Q: What does DFT (r2SCAN) give for La<sub>2</sub>Ti<sub>3</sub>O<sub>9</sub> [P-1, No. 2]?
A: The conduction-band density-of-states effective mass is 4.9 m0, the effective density of states at the conduction band edge at 300 K is 2.7e+20 per cm³, the energy separation to the next conduction band is 0.29 eV, the effective mass of holes is 4.3 m0, the hole density-of-states effective mass is 6.4 m0 and the effective density of states in the valence band at 300 K is 4.1e+20 per cm³.

Task: estimate the r2SCAN+rVV10 result for C<sub>16</sub>H<sub>18</sub>N<sub>2</sub> [P-1, No. 2].
Answer: conduction-band density-of-states effective mass 4.7 m0, effective density of states at the conduction band edge at 300 K 2.6e+20 per cm³, energy separation to the next conduction band 1.86 eV, effective mass of holes 1.4 m0, hole density-of-states effective mass 4.6 m0 and effective density of states in the valence band at 300 K 2.4e+20 per cm³